| compound | symmetry | theory | compression modulus [GPa] |
|---|---|---|---|
| Heusler Ni2LiGe | Fm-3m | r²SCAN | 148 |
| Hf3Ba8Sb4O24 | I4/mmm | r²SCAN | 141 |
| Au3Pt | P-6m2 | r²SCAN | 178 |
| Nb6RhPd | Pm-3 | r²SCAN | 204 |
| Y2MgAl3 | P63/mmc | r²SCAN | 72 |
| Sr2Pt6AlB | R-3m | r²SCAN | 134 |
| Ga4Ir3Sr | P4/mmm | r²SCAN | 135 |
| K2Mn3V2O10H2 | C2/m | r2SCAN+U | 66 |
| Hg5O4Br2 | Ibam | r²SCAN | 53 |
| ordered Mg0.4Zn0.6Se0.6Te0.4 | Cm | PBEsol | 51 |
| AgTeS2O8 | C2/m | r2SCAN+rVV10 | 36 |
| Sc2GeTe4 | C2/m | r2SCAN+rVV10 | 40 |
| IrCoW2 | P4/mmm | r²SCAN | 297 |
| Au4Mg3Ca | P4/mmm | r²SCAN | 78 |
| Y5Fe2Ag | I4/mcm | r²SCAN | 55 |
| WV4Ta | F-43m | r²SCAN | 233 |
| RuCeAsO | P4/nmm | r²SCAN | 106 |
| Ge2SnTeS3 | Cm | PBEsol | 33 |
| ZnPd2Ti | I4/mmm | r²SCAN | 173 |
| Al4GaMg | Cmmm | r²SCAN | 74 |
| LiMgMn2Ge2 | P4mm | r²SCAN | 55 |
| SrKAs | Pnma | r2SCAN+rVV10 | 26 |
| NiMn3P2 | Pmc2_1 | r²SCAN | 98 |
| Zn3AuPtIrZr3 | P-6 | r²SCAN | 153 |